| compound | space group | theory | result |
|---|---|---|---|
| Rh₂Ir₃Cu | C2/c, monoclinic | r²SCAN | shortest Ir–Ir bond length 2.60 Å; shortest Cu–Cu bond length 2.61 Å; Rh–Cu nearest-neighbor distance 2.65 Å |
| Ti₄Pt₂Ga₅ | P2/m, monoclinic | r²SCAN | Pt–Ga nearest-neighbor distance 2.56 Å; shortest Ga–Ga bond length 2.64 Å; Ti–Pt nearest-neighbor distance 2.68 Å |
| Ba2SrAu6 | P6/mmm | r²SCAN | shortest Au–Au bond length 2.76 Å; Sr–Au nearest-neighbor distance 3.44 Å; Ba–Au nearest-neighbor distance 3.46 Å |
| ordered MgSe₀.₇₅S₀.₂₅ | Pmn2₁, orthorhombic | r2SCAN+rVV10 | Mg–S nearest-neighbor distance 2.45 Å; Mg–Se nearest-neighbor distance 2.56 Å |
| CaY₂Pd | Cmcm, orthorhombic | r²SCAN | Y–Pd nearest-neighbor distance 2.89 Å; Ca–Pd nearest-neighbor distance 3.09 Å |
| Y₄MgIn₂ | R-3m, rhombohedral | r²SCAN | Y–In nearest-neighbor distance 3.12 Å; Y–Mg nearest-neighbor distance 3.29 Å |
| Cs₂RbMg₃H₉ | R-3m, rhombohedral | r²SCAN | Mg–H nearest-neighbor distance 1.98 Å; Rb–H nearest-neighbor distance 3.07 Å; Cs–H nearest-neighbor distance 3.10 Å |
| Zr2NbS6 | C2/m | r2SCAN+rVV10 | Nb–S nearest-neighbor distance 2.48 Å; Zr–S nearest-neighbor distance 2.54 Å |
| SrNb(BO₃)₂ | P-1, triclinic | r²SCAN | B–O nearest-neighbor distance 1.36 Å; Nb–O nearest-neighbor distance 2.00 Å; Sr–O nearest-neighbor distance 2.54 Å |
| Li₂CaPaS₄ | I-4m2, tetragonal | r²SCAN | Pa–S nearest-neighbor distance 2.68 Å; Ca–S nearest-neighbor distance 2.77 Å; Li–S nearest-neighbor distance 2.77 Å |
| Na₃ScCr₂Te₆ | C2/m, monoclinic | r2SCAN+rVV10 | Cr–Te nearest-neighbor distance 2.78 Å; Sc–Te nearest-neighbor distance 2.92 Å; Na–Te nearest-neighbor distance 3.11 Å |
| K₃Li₂GaF₉ | P-3m1, trigonal | r²SCAN | Ga–F nearest-neighbor distance 1.89 Å; Li–F nearest-neighbor distance 1.99 Å; K–F nearest-neighbor distance 2.77 Å |